First-principles data

At the r2SCAN+rVV10 level, the (111) surface of CuPS (Pnma) shows a surface energy per unit area of 0.76 J m-2.

According to HSE06, orthorhombic ZrCoGe(010) (Pnma) (3.9 Å film) (remark: doubtful: it includes the strain energy of another functional's geometry) has a surface energy per unit area of 2.19 J m-2.

At the r2SCAN level, monoclinic YSc2O4(001) (Pm) shows a surface energy per unit area of 1.12 J m-2.

According to r2SCAN, tetragonal CuMgHgAlTe4(110) (I-4) has a surface energy per unit area of 0.32 J m-2.

At the r2SCAN level, the (110) surface of TmPO4 (I41/amd) (ending in 2 O over TmP) shows a surface energy per unit area of 1.14 J m-2.

According to r2SCAN+rVV10, the (011) surface of PbS (Pnma) (ending in Pb over S) has a surface energy per unit area of 0.45 J m-2.

At the r2SCAN level, triclinic Sr8CrSn7O24(1-10) (P-1) (remark: may be polar) shows a surface energy per unit area of 1.40 J m-2.

According to r2SCAN, the (221) surface of beta-Ta (P42/mnm) has a surface energy per unit area of 2.85 J m-2. Experimentally, Ta (bcc, Im-3m) has a mean surface energy of 2.8 J/m².

At the r2SCAN level, orthorhombic In3SnO6(111) (Ibca) shows a surface energy per unit area of 0.66 J m-2.

At the r2SCAN+rVV10 level, rhombohedral AgBi5Te2(0001) (R-3m) shows a surface energy per unit area of 0.23 J m-2.

At the r2SCAN+rVV10 level, cubic Ag3Sn3Ge2P6(110) (I-43m) shows a surface energy per unit area of 0.95 J m-2.

According to r2SCAN, cubic Y2O3(111) (Ia-3) has a surface energy per unit area of 1.07 J m-2. Experiment gives Y2O3 (cubic, Ia-3) a mean surface energy of 1.66 J/m² (surface enthalpy).

According to PBEsol, the (01-12) surface of Li2GaGe (P-3m1) has a surface energy per unit area of 0.56 J m-2.

At the r2SCAN+rVV10 level, orthorhombic Be2PoTe(320) (Pna2_1) shows a surface energy per unit area of 0.48 J m-2.

At the r2SCAN+rVV10 level, triclinic CsPO2S(010) (P-1) (terminated by S over Cs) shows a surface energy per unit area of 0.18 J m-2.

According to r2SCAN, the (100) surface of Zr6Pd7Al16 (Fm-3m) (ending in half a plane of Pd over Zr) has a surface energy per unit area of 1.86 J m-2.